{"formula": "SnNiNb2", "sg": "#123", "xc": "r²SCAN", "spectral width of the indefinite-permittivity range [eV]": 0.00, "mean ε2 over 800–2500 nm (interband only, no Drude term)": 38}
{"formula": "CaTi8S16", "sg": "P-3m1", "xc": "r²SCAN+rVV10", "spectral width of the indefinite-permittivity range [eV]": 0.21, "mean ε2 over 800–2500 nm (interband only, no Drude term)": 4.5}
{"formula": "Y8C3OSe4", "sg": "#166", "xc": "r²SCAN", "spectral width of the indefinite-permittivity range [eV]": 0.04, "mean ε2 over 800–2500 nm (interband only, no Drude term)": 1.1}
{"formula": "Zn12Rh5Sr2", "sg": "#166", "xc": "r²SCAN", "spectral width of the indefinite-permittivity range [eV]": 0.00, "mean ε2 over 800–2500 nm (interband only, no Drude term)": 46}